First-principles data

[HSE] Cd3In (space group Pm-3m) (remark: without LO-TO splitting): ω_max(Γ) = 115 cm-1
[r²SCAN+rVV10] FeNbTe3 (space group P2_1/m, no. 11) (remark: without LO-TO splitting): ω_max(Γ) = 271 cm-1
[r²SCAN] MnCu4Sn (space group F-43m) (remark: without LO-TO splitting): ω_max(Γ) = 331 cm-1
[r²SCAN] CaTaAsO6 (space group P-31c, no. 163) (remark: without LO-TO splitting): ω_max(Γ) = 765 cm-1
[HSE] Ga2AlBP4 (space group P-42m), on the lattice of Ga2AlBAs4 (remark: without LO-TO splitting): ω_max(Γ) = 507 cm-1
[r²SCAN] Ag2PdCr2S6 (space group C2/m, no. 12) (remark: without LO-TO splitting): ω_max(Γ) = 392 cm-1
[r²SCAN] AgIn(SeO4)2 (space group C2/m, no. 12) (remark: without LO-TO splitting): ω_max(Γ) = 952 cm-1
[GGA-PBEsol] Ga2AlAs3 (space group P63mc) (remark: without LO-TO splitting): ω_max(Γ) = 374 cm-1
[HISS] TiS (space group P-62m, no. 189) (remark: without LO-TO splitting): ω_max(Γ) = 466 cm-1
[MACE-MPA-0 (machine-learned potential)] LaCuIn (space group P-62m) (remark: without LO-TO splitting): ω_max(Γ) = 137 cm-1
[r²SCAN+rVV10] AgMg2InSe4 (space group I-42m) (remark: without LO-TO splitting): ω_max(Γ) = 285 cm-1
[PET-MAD-S 1.6 (machine-learned potential)] Ag2Ga2SeTe3 (space group Fmm2, no. 42) (remark: without LO-TO splitting): ω_max(Γ) = 259 cm-1